Computed values

Formula  Symmetry  System  Theory  Remark  Result
lanthanum rhodium tin germanide (LaRh2SnGe)  #129  -  DFT (r2SCAN)  -  ε2^inter(3 eV) 11; ε2^inter(5 eV) 8.7
HoNiO3  Pnma  -  time-dependent r2SCAN  -  TDDFT principal electron energy-loss peak position 37.5 eV
Fm-3m MgO(100) with a P-6m2 WN(10-10) overlayer  -  -  r2SCAN+rVV10  -  closest atomic contact across the interface 2.08 angstrom; interface dipole barrier 2.25 eV
Mo-Fe-Pt compound MoFe2Pt3  #123  (110) slab, d_slab = 5.7 Å  DFT-PBEsol  -  avg. NN distance rNN 2.638 angstrom; film thickness measured between the outermost atomic centers 3.773 angstrom; shortest nearest-neighbor distance 2.598 angstrom
Sc6As3SeS2  #12  -  DFT (r2SCAN)  -  incompressibility 93 GPa
CdI2Cl3  #2  -  GW (G0W0 from HSE06)  -  calculated energy gap 3.25 eV
Y-Pd-Sn compound Y4Pd3Sn  #25  -  DFT (r2SCAN)  -  real part of the relative permittivity at 633 nm -3.1; absorptive part ε2 of the complex permittivity for 633 nm light 14
Ta-Be compound Ta2Be  #140  (211) slab  DFT (r2SCAN)  -  surface energy γ 2.90 J/m2
Ba-Pd-Bi compound Ba3PdBi  #11  -  r2SCAN+rVV10  -  EFG tensor eigenvalue Vzz for Pd -2.07 ×10²¹ V/m²; Pd quadrupolar asymmetry parameter ηQ 0.35; unsigned quadrupole coupling constant (QCC) of Pd 33.1 MHz; highest-frequency Pd NQR line 9.70 MHz; EFG tensor eigenvalue Vzz for Bi -14.5 ×10²¹ V/m²; Bi quadrupolar asymmetry parameter ηQ 0.13
BaSrCaMg  P4mm  -  DFT (r2SCAN)  -  avg. Bader vol. (Ba) 40.5 Å³; avg. Bader vol. (Sr) 29.6 Å³; avg. Bader vol. (Ca) 59.8 Å³; avg. Bader vol. (Mg) 53.3 Å³
Mg-Ir compound Mg3Ir  #185  -  DFT (r2SCAN)  -  5d-projected electron count per Ir site in the occupied bands 8.9; mean energy of the filled iridium 5d states measured from the Fermi level -2.24 eV
KPbFe2Cl8  P1  -  hybrid DFT (HSE06)  -  calculated energy gap 1.85 eV
K2AgAsO4  #82  -  r2SCAN shifted to the HSE06 gap  -  refractive index at 589 nm (E ⊥ c) 1.74; refractive index nc at 589 nm 1.72
HfNi2Ga/AlGaAs2(110)  -  -  DFT (r2SCAN)  -  specific interface energy γi 0.72 J/m2
La-Pd-Al compound LaPdAl3  #107  -  DFT (r2SCAN)  -  ⟨q_Bader⟩(La) 1.45 e; ⟨q_Bader⟩(Pd) -2.81 e; ⟨q_Bader⟩(Al) 0.46 e
K3(CO3)F  #167  conduction electrons  r2SCAN with spin–orbit coupling  -  thermoelectric power at 600 K and a carrier density of 1e+18 cm⁻³ -514 uV/K; thermoelectric power at 600 K and a carrier density of 1e+19 cm⁻³ -318 uV/K; thermoelectric power at 600 K and a carrier density of 1e+20 cm⁻³ -139 uV/K
barium copper plutonium selenide (BaCuPuSe4)  #11  -  r2SCAN+rVV10  -  Cu magnetic moment -0.09 μB; Pu magnetic moment 4.53 μB
Zr4O5N2  I4cm  -  hybrid DFT (HSE06)  -  formation energy per atom -3.00 eV per atom
rutile SnO2  P42/mnm  interstitial N  DD-RSH-CAM  further charges may be stable  no-phonon line energy for electron trapping by the defect in charge state +3 2.25 eV; mean phonon energy ħω for electron capture at q = +3 100 meV; configuration-coordinate crossing-point barrier for electron capture by the +3 charge state 0.08 eV
Fe-Co-Rh compound Fe2CoRh  #123  -  DFT (r2SCAN)  -  maximum on-site magnetic moment 3.28 μB; net magnetization 2.15 T; magnitude of the spin polarization at the Fermi level 53 %; energetic preference for ferromagnetism over the lowest-lying alternative ordering 197 meV per magnetic atom
lanthanum aluminum sulfide (LaAlS3)  #14  -  DFT (r2SCAN)  -  energy above hull (E_hull) 92 meV/atom; cohesive energy 5.11 eV per atom; D_calc 3.66 g/cm³
La2Pd4CuAl3  P-4m2  -  DFT (r2SCAN)  -  ε2^inter(0.5 eV) 92; ε2^inter(0.75 eV) 48; ε2^inter(1 eV) 33; ε2^inter(1.25 eV) 22; ε2^inter(1.5 eV) 16; ε2^inter(2 eV) 11
CaLaPS  #160  at a temperature of 300 K  r2SCAN+rVV10  -  median heat-carrier MFP 33 nm; κ-weighted median phonon speed 2.5 km/s; median relaxation time τ of the heat carriers 12 ps
CuPt-ordered GaAlAs2  -  Al interstitial, at the defect's most favorable μ limit  r2SCAN with HSE06 band edges  -  formation energy (charge +3, Fermi level at VBM) 1.06 eV